Computed values

compound & symmetry & method & remark & result \\
\hline
NaAlS$_2$ & Pna2$_1$, No. 33 & r²SCAN & - & total magnetic moment 0.00 μB/formula unit \\
Bi$_2$Si$_3$O$_9$ & P6$_3$/m, No. 176 & r2SCANh & - & net moment 0.00 μB/formula unit \\
DyPdHg & P$\bar{6}$2m, No. 189 & GGA-PBE & 4f moments left out & magnetic moment per formula unit 0.00 μB \\
FeIr4 & I4/m & r²SCAN & - & magnetic moment 0.00 μB per formula unit \\
Pb$_{2}$Cu$_{2}$Dy & I4/mmm & GGA-PBEsol & another spin order may be lower & total spin moment 4.53 μB/formula unit \\
InSi18As6 & C2/m & r²SCAN & - & net magnetic moment 0.00 μB/formula unit \\
TaAu$_2$ & Cmcm, No. 63 & r²SCAN & - & total magnetic moment 0.00 μB per formula unit \\
VTaO$_4$ & F222, No. 22 & N12 & not the ground state & total spin moment 0.00 μB per formula unit \\
Pb$_3$TiO$_5$ & P2$_1$, No. 4 & HSE06 & - & magnetic moment per formula unit 0.00 μB \\
Hf$_3$Sn & I4/mmm, No. 139 & BEEF-vdW & - & total spin moment 0.00 μB/formula unit \\
V$_9$Hg$_2$B$_{16}$ & Immm, No. 71 & r²SCAN & - & magnetic moment per formula unit 0.00 μB \\
TiV$_3$O$_8$ & Cm, No. 8 & LDA & - & magnetic moment 3.00 μB per formula unit \\